When Li$_2$IBr in P4/mmm is calculated with PET-OMAD-S (machine-learned potential), the volume is 23 Å³/atom.
We ran r²SCAN+rVV10 on Cd$_4$MnTe$_5$ in I$\bar{4}$ and found that its volume is 34 Å³/atom.